DFT results

## copper aluminum germanide (Cu6AlGe) in Pmm2
r2SCAN results
shear modulus: 58.6 GPa
Young's modulus: 155 GPa
Poisson ratio: 0.32
density: 8.18 g/cm³
hydrostatic bulk modulus: 148 GPa
universal anisotropy index: 0.11